We ran r²SCAN on SrPtZn$_2$Ga (Imm2) and found that its formation energy per atom is -0.58 eV atom⁻¹. When ZrPt$_6$Zn (P4/mmm) is calculated with r²SCAN, the formation energy per atom is -0.78 eV atom⁻¹. We ran r2SCAN+rVV10 on GaNbWS$_5$ (P1) and found that its formation energy per atom is -0.98 eV atom⁻¹. When BaNi$_6$P$_2$ (P4/mmm) is calculated with r²SCAN, the formation energy per atom is -0.46 eV atom⁻¹. When CsCrUO$_6$(OH)·H$_2$O (P2$_1$/c) is calculated with r²SCAN, the formation energy per atom is -2.09 eV atom⁻¹. We ran WC on ZrTi$_2$Pt$_3$GeSi$_2$ (Cm) (remark: doubtful: it includes the strain energy of another functional's geometry) and found that its formation energy per atom is -0.97 eV atom⁻¹. When Ni$_2$Mo$_3$O$_8$ (P6$_3$mc) is calculated with r2SCAN+U, the formation energy per atom is -1.67 eV atom⁻¹. When Sc$_4$IrPt$_2$Zn (R-3m) is calculated with HSE06, the formation energy per atom is -1.12 eV atom⁻¹.